First-principles data

At the r2SCAN+rVV10 level, rubidium tetraphenylborate [No. 121] shows an elastic tensor component C11 of 13.5 GPa, an elastic tensor component C12 of 8.5 GPa, an elastic tensor component C13 of 6.5 GPa, an elastic tensor component C33 of 22.7 GPa, an elastic tensor component C44 of 4.1 GPa and an elastic tensor component C66 of 8.9 GPa.
At the r2SCAN+rVV10 shifted to the HSE06 gap level, MgIn₂Se₂S₂ [No. 166] shows a calculated offset of the absorption onset above the band gap of 0.14 eV, a direct absorption onset at α = 10 μm⁻¹ of 3.29 eV, an optical absorption coefficient for vertical transitions at a wavelength of 589 nm of 0.00 per μm and a limiting efficiency of a 0.5-micrometre-thick solar cell based on the direct absorption spectrum of 15.3 %.